DFT results

## CaMg<sub>3</sub>Se<sub>4</sub> in Cm, -2.4% [010] uniaxial strain
r²SCAN results
E<sub>strained</sub> − E<sub>unstrained</sub>: 2.090 meV/atom
uniaxial normal stress (compression negative): -1.002 GPa

## Al<sub>2</sub>GaP<sub>3</sub> in P3m1, +3% [0001] uniaxial strain
PET-OMAD-S+D3(BJ) (machine-learned potential) results
E<sub>strained</sub> − E<sub>unstrained</sub>: 7.784 meV/atom
uniaxial normal stress (compression negative): 4.216 GPa

## Ga3AlSb4 in Amm2, -1.2% uniaxial strain along [001]
SOGGA results
E<sub>strained</sub> − E<sub>unstrained</sub>: 0.756 meV/atom
uniaxial normal stress (compression negative): -0.663 GPa

## ordered InGa<sub>0.5</sub>Al<sub>0.5</sub>O<sub>3</sub> in P-6m2, biaxial ε<sub>∥</sub> = +2.4%, (0001) plane
GGA-PBEsol results
E<sub>strained</sub> − E<sub>unstrained</sub>: 11.48 meV/atom
mean in-plane stress σ<sub>∥</sub> (positive = tensile): 6.630 GPa

## A15 AuV<sub>3</sub> in Pm-3n, +2% [110] uniaxial strain, lateral dimensions fixed
CHGNet 0.3.0 (machine-learned potential) results
E<sub>strained</sub> − E<sub>unstrained</sub>: 5.617 meV/atom
uniaxial normal stress (compression negative): 5.848 GPa

## Ba<sub>2</sub>CaO<sub>3</sub>S<sub>3</sub>Zn<sub>3</sub> in R3, biaxial ε<sub>∥</sub> = -3%, (0001) plane
MS1 results
E<sub>strained</sub> − E<sub>unstrained</sub>: 13.25 meV/atom
mean in-plane stress σ<sub>∥</sub> (positive = tensile): -4.221 GPa

## ordered Cs<sub>0.5</sub>Rb<sub>0.5</sub>CdP in P4mm, biaxial ε<sub>∥</sub> = -1.6%, (001) plane
DFT-LDA results
E<sub>strained</sub> − E<sub>unstrained</sub>: 3.243 meV/atom
mean in-plane stress σ<sub>∥</sub> (positive = tensile): -1.195 GPa

## L12 TiPt3 in Pm-3m, -0.5% uniaxial strain along [001]
PET-OMAD-S (machine-learned potential) results
E<sub>strained</sub> − E<sub>unstrained</sub>: 0.271 meV/atom
uniaxial normal stress (compression negative): -1.174 GPa

## Ga4AlBAs6 in P3m1, -1% biaxial strain in the (11-20) plane
GGA-PBEsol results
E<sub>strained</sub> − E<sub>unstrained</sub>: 2.165 meV/atom
mean in-plane stress σ<sub>∥</sub> (positive = tensile): -1.618 GPa

## cadmium cyanamide in R-3m, +1.5% [11-20] uniaxial strain, lateral dimensions fixed
r²SCAN results
E<sub>strained</sub> − E<sub>unstrained</sub>: 1.092 meV/atom
uniaxial normal stress (compression negative): 1.741 GPa

## GaSiO3 in P-31m, +0.75% shear strain between [0001] and [11-20]
r²SCAN results
E<sub>strained</sub> − E<sub>unstrained</sub>: 0.089 meV/atom
tangential stress: 0.333 GPa

## ordered Ga<sub>0.5</sub>Al<sub>0.5</sub>N in R3m, biaxial ε<sub>∥</sub> = +3.6%, (0001) plane
optB88-vdW results
E<sub>strained</sub> − E<sub>unstrained</sub>: 37.50 meV/atom
mean in-plane stress σ<sub>∥</sub> (positive = tensile): 14.15 GPa

## Y2H2SeS3 in Pm, +1.5% uniaxial strain along [010], other dimensions held
PET-OMat-S+D3(BJ) (machine-learned potential) results
E<sub>strained</sub> − E<sub>unstrained</sub>: 1.212 meV/atom
uniaxial normal stress (compression negative): 1.153 GPa

## ordered ZnS<sub>0.5</sub>Se<sub>0.5</sub> in P3m1, +1.5% [0001] uniaxial strain
Stillinger-Weber (force field) results
E<sub>strained</sub> − E<sub>unstrained</sub>: 1.697 meV/atom
uniaxial normal stress (compression negative): 1.763 GPa

## CsRbLiInH6 in P3m1, +0.8% biaxial strain in the (0001) plane
GGA-PBEsol results
E<sub>strained</sub> − E<sub>unstrained</sub>: 0.302 meV/atom
mean in-plane stress σ<sub>∥</sub> (positive = tensile): 0.363 GPa

## Cu<sub>2</sub>Pd<sub>4</sub>SiY in R-3m, ε<sub>biax</sub> = +1.5% in the (0001) plane, all other strains zero
PET-OMat-S (machine-learned potential) results
E<sub>strained</sub> − E<sub>unstrained</sub>: 6.363 meV/atom
mean in-plane stress σ<sub>∥</sub> (positive = tensile): 4.202 GPa